Computed values

SrSb3 [C2/m] / PBEsol / cell volume (Z = 4): 515.6 Å³ / volume per atom: 32.23 Å³
PaBiRb<sub>2</sub>O<sub>6</sub> [No. 225] / r2SCAN+rVV10 / unit cell volume (Z = 4): 627.2 Å³
Hf4ZrSe5Te5 [P3m1] / rev-vdW-DF2 / volume of the conventional unit cell: 410.5 Å³ / number of formula units Z: 1
LaZrAs [I4/mmm] / r²SCAN / unit cell volume (12 atoms): 299.4 Å³ / volume per atom: 24.95 Å³
Al<sub>5</sub>Ti<sub>3</sub> [No. 47] / r²SCAN / unit cell volume (8 atoms): 126.5 Å³
VSbO2F2 [C2/c] / PBE+U / cell volume (Z = 4): 337.0 Å³
W<sub>3</sub>V [No. 225] / WC / cell volume V: 241.4 Å³ / number of atoms in the cell: 16
PbRbSbBr<sub>6</sub> [No. 149] / HSE06 / unit cell volume: 379.0 Å³ / number of formula units Z: 1
PbTi<sub>4</sub>C<sub>2</sub>Se [No. 187] / PBEsol / conventional cell volume: 113.0 Å³ / number of atoms in the cell: 8 / volume per atom: 14.13 Å³
Ti<sub>3</sub>Te<sub>4</sub> [No. 166] / r2SCAN+rVV10 / unit-cell volume (hexagonal axes, Z = 3): 543.8 Å³
VRb<sub>3</sub>Cl<sub>5</sub> [No. 63] / r2SCAN+rVV10 / unit-cell volume (36 atoms): 1072 Å³
Pd<sub>2</sub>Te<sub>3</sub> [No. 12] / PET-OMat-S (machine-learned potential) / cell volume V: 490.8 Å³ / number of formula units Z: 4 / volume per atom: 24.54 Å³
Cs2AlTi2BO8 [Pna21] / r²SCAN / volume of the unit cell (56 atoms): 963.2 Å³
PdSr<sub>2</sub>P [No. 11] / r2SCAN+rVV10 / unit cell volume: 211.8 Å³ / number of atoms in the cell: 8 / volume per atom: 26.47 Å³
ZrHf2S2Se4 [P-3m1] / optB88-vdW / conventional cell volume (9 atoms): 222.0 Å³ / volume per atom: 24.67 Å³
Cu<sub>2</sub>TaTiGe<sub>4</sub> [No. 99] / r²SCAN / unit cell volume: 119.4 Å³ / number of atoms in the cell: 8 / volume per atom: 14.93 Å³
LaC [No. 217] / r²SCAN / unit cell volume (16 atoms): 471.6 Å³
Tm5Si3C [P63/mcm] / r²SCAN / cell volume V (Z = 2): 374.9 Å³
InSrGe [No. 62] / MACE-MPA-0 (machine-learned potential) / cell volume (Z = 4): 333.8 Å³
CdCl2-type FeCl<sub>2</sub> / r²SCAN / volume of the conventional unit cell (hexagonal axes, 9 atoms): 201.5 Å³ / volume per atom: 22.39 Å³
c-BP / PBEsol+D3(BJ) / conventional cell volume: 90.68 Å³ / number of atoms in the cell: 8
GdSeI [Pmmn] / r2SCAN+D3 / cell volume V (6 atoms): 216.8 Å³
NbMoS4 [P-6m2] / rev-vdW-DF2 / volume of the conventional unit cell: 109.7 Å³ / number of atoms in the cell: 6
ZnCd<sub>2</sub>MgO<sub>4</sub> [No. 160] / PBEsol / unit cell volume (hexagonal axes): 334.8 Å³ / number of formula units Z: 3 / volume per atom: 13.95 Å³
PdTe [P63mc] / rSCAN / unit cell volume (Z = 2): 105.6 Å³ / volume per atom: 26.39 Å³
CoMgO<sub>2</sub> [No. 8] / MACE-MPA-0 (machine-learned potential) (remark: not the ground state) / volume of the unit cell: 391.8 Å³ / number of formula units Z: 8
rock salt ZrC / WC / unit cell volume: 102.7 Å³ / number of formula units Z: 4
ordered Ba<sub>0.5</sub>Sr<sub>0.5</sub>Ge<sub>0.5</sub>Si<sub>1.5</sub> [No. 62] / r²SCAN / cell volume: 666.5 Å³ / number of atoms in the cell: 24
Cd4S3Cl2 [I-4m2] / r2SCAN+rVV10 / cell volume V: 463.3 Å³ / number of formula units Z: 2
WC-type NbN / PBEsol / unit-cell volume: 21.29 Å³ / number of atoms in the cell: 2
Pd<sub>2</sub>SrSi<sub>2</sub> [No. 139] / TPSS / cell volume: 184.3 Å³ / number of atoms in the cell: 10
Sn<sub>5</sub>SiC<sub>6</sub> [No. 157] / MACE-MPA-0 (machine-learned potential) / unit cell volume (12 atoms): 183.7 Å³ / volume per atom: 15.31 Å³